With DFT-PBE, we obtain for 6H-ZnS a unit cell volume (12 atoms) of 242.1 Å³.